First-principles data

Compound  Space group  Method  Result
YPt₂ZnGa  I4̄m2, No. 119  r²SCAN  ⟨V_Bader⟩(Y) 14.9 Å³; ⟨V_Bader⟩(Pt) 24.8 Å³; ⟨V_Bader⟩(Zn) 12.8 Å³; ⟨V_Bader⟩(Ga) 13.9 Å³
Hf6RuTe2  P-62m  r²SCAN  ⟨V_Bader⟩(Hf) 17.6 Å³; ⟨V_Bader⟩(Ru) 24.8 Å³; ⟨V_Bader⟩(Te) 28.9 Å³
Sr2AgO3  Immm  r²SCAN  ⟨V_Bader⟩(Ag) 16.8 Å³; ⟨V_Bader⟩(Sr) 16.6 Å³; ⟨V_Bader⟩(O) 14.6 Å³
ScZn₂  P6̄2m, No. 189  r²SCAN  ⟨V_Bader⟩(Sc) 11.9 Å³; ⟨V_Bader⟩(Zn) 19.5 Å³
SrCa2Pd2  C2/c  r²SCAN  ⟨V_Bader⟩(Sr) 23.5 Å³; ⟨V_Bader⟩(Ca) 19.2 Å³; ⟨V_Bader⟩(Pd) 41.7 Å³
Rb₃SI  Pnma, No. 62  r²SCAN+rVV10  ⟨V_Bader⟩(Rb) 31.2 Å³; ⟨V_Bader⟩(S) 46.9 Å³; ⟨V_Bader⟩(I) 62.0 Å³
Tl₂PaBr₄Cl₂  C2/m, No. 12  r²SCAN+rVV10  ⟨V_Bader⟩(Tl) 33.0 Å³; ⟨V_Bader⟩(Pa) 19.9 Å³; ⟨V_Bader⟩(Br) 36.3 Å³; ⟨V_Bader⟩(Cl) 31.6 Å³
Ca₃Rh₄Sn₂  C2/m, No. 12  r²SCAN  ⟨V_Bader⟩(Ca) 14.5 Å³; ⟨V_Bader⟩(Rh) 25.8 Å³; ⟨V_Bader⟩(Sn) 25.3 Å³
CrGeSe3  P21/m  r²SCAN+rVV10  ⟨V_Bader⟩(Cr) 10.7 Å³; ⟨V_Bader⟩(Ge) 15.4 Å³; ⟨V_Bader⟩(Se) 27.5 Å³
Hf2RhIr  Pmmn  r²SCAN  ⟨V_Bader⟩(Hf) 12.9 Å³; ⟨V_Bader⟩(Rh) 19.9 Å³; ⟨V_Bader⟩(Ir) 23.7 Å³
CdBiSb  P1, No. 1  r²SCAN+rVV10  ⟨V_Bader⟩(Cd) 23.9 Å³; ⟨V_Bader⟩(Bi) 31.1 Å³; ⟨V_Bader⟩(Sb) 31.6 Å³
TaNb3Ru6  P21/m  r²SCAN  ⟨V_Bader⟩(Ta) 12.7 Å³; ⟨V_Bader⟩(Nb) 12.9 Å³; ⟨V_Bader⟩(Ru) 17.2 Å³